Calculated properties

Calculations on BaPd<sub>3</sub>O<sub>4</sub> [No. 65] with PBEsol yield a conventional cell volume of 251.4 Å³, a number of formula units Z of 2 and a volume per atom of 15.71 Å³.
Calculations on ZnAl<sub>2</sub>GeO<sub>6</sub> [No. 164] with MACE-MPA-0+D3(BJ) (machine-learned potential) yield a conventional cell volume of 103.7 Å³ and a number of formula units Z of 1.
Calculations on Zr<sub>12</sub>Co<sub>6</sub>Sb [No. 204] with r2SCAN yield a conventional cell volume (38 atoms) of 731.9 Å³.
Calculations on Sc<sub>2</sub>HfIn [No. 123] with PET-OMat-S (machine-learned potential) yield a conventional cell volume of 91.81 Å³ and a number of atoms in the cell of 4.
Calculations on sodium metasilicate [No. 36] with PBEsol yield a conventional cell volume (24 atoms) of 308.5 Å³.
Calculations on LiPdH<sub>2</sub> [No. 166] with r2SCAN yield a conventional cell volume (hexagonal axes) of 101.2 Å³ and a number of atoms in the cell of 12.
With PBEsol, we obtain for MgSnN2 [P-6m2] a conventional cell volume of 51.51 Å³ and a number of atoms in the cell of 4.
Calculations on MoIn2SbO8 [Cmmm] with PBEsol yield a conventional cell volume of 293.7 Å³ and a number of atoms in the cell of 24.
Calculations on NaRu<sub>2</sub>As<sub>2</sub> [No. 139] with rev-vdW-DF2 yield a conventional cell volume of 180.3 Å³ and a number of atoms in the cell of 10.
With r2SCAN, we obtain for Ag8Si3GeS12 [P1] a conventional cell volume (24 atoms) of 518.8 Å³ and a volume per atom of 21.62 Å³.
Calculations on InGa3P4 [P3m1] with GFN1-xTB (tight binding) yield a conventional cell volume of 185.3 Å³, a number of atoms in the cell of 8 and a volume per atom of 23.16 Å³.
Calculations on ZnGa<sub>2</sub>SiO<sub>6</sub> [No. 187] with rev-vdW-DF2 yield a conventional cell volume (Z = 1) of 106.7 Å³.